Calculated properties

Formula, Space group, System, Theory, Remark, Result, observed
rhombohedral scandium hafnium nitride ScHfN2, R-3m, "neutral nitrogen vacancy defect, at the N-rich extreme", DFT (r2SCAN), -, formation enthalpy 4.4 eV, -
stannite CZGS, -, "Cu_Zn + Zn_Cu antisite pair, charge: 0", DFT (r2SCAN), -, ΔE for site exchange of a nearby atom pair 0.20 eV, -
monoclinic calcium manganese zirconium oxide Ca2MnZrO6, P2_1/c, -, r²SCAN+U, -, F_vib(50 K) 65 meV/atom; F_vib(100 K) 64 meV/atom; F_vib(200 K) 57 meV/atom; F_vib(298 K) 41 meV/atom; F_vib(600 K) -42 meV/atom; F_vib(1000 K) -207 meV/atom, -
tetragonal iron vanadium oxide FeV2O6, P4_2nm, -, r²SCAN+U, -, E_above_hull 60 meV/atom; ρ 4.72 g cm⁻³, -
hexagonal lanthanum copper zirconium sulfide La3CuZrS7, P6_3, biaxially strained by -2.4% in the (10-10) plane, DFT-PBEsol, doubtful, CBM effective mass 1.07 mₑ, -
cubic Y-Mn-Fe compound YMnFe4, F-43m, -, DFT (r2SCAN), -, interband ε2 at 3 eV 14; interband ε2 at 5 eV 6.7, -
monoclinic potassium metaphosphate, P2_1/c, "sulfur atom occupying an oxygen lattice site, site 4e, (x, y, z) = (0.27, 0.55, 0.03), μ limit with the lowest defect E_form", r²SCAN with HSE06 band edges, further charges may be stable, ΔEf(q = +2) with the Fermi energy at the VBM -2.49 eV; ΔEf(q = +1) with the Fermi energy at the VBM -1.07 eV, -
orthorhombic tungsten nitride W3N5, Cmcm, -, DFT (r2SCAN), -, ρ 10.69 g cm⁻³; energy above the lowest-energy combination of other phases 163 meV/atom; atomization energy per atom 6.34 eV per atom; density of states at the Fermi energy 0.18 per eV per atom, "W0.6N (alloy, δ_H^IV, P63): density = 10.63 g/cm³ (film, X-ray density from approximate composition)"
Ta2NbSe2S4, P3m1, -, r²SCAN+rVV10, -, formation energy per atom -1.1 eV per atom, -
(001)-oriented orthorhombic Y-Ir-Al compound Y2Ir2Al surface, Immm, -, DFT (LDA), -, surface energy σ 1.4 J m-2, -
amorphous Co52Fe33B15, -, -, DFT (r2SCAN), a learned potential made the glass, mass density 8.067 g cm⁻³; CN_avg 12.335; bond length (mean) 2.464 angstrom; formation energy relative to the pure elements 0.025 eV per atom, -
monoclinic Li2InSbS4, P2/m, -, DFT (r2SCAN), -, energy offset between the first and second valence bands 1.28 eV, -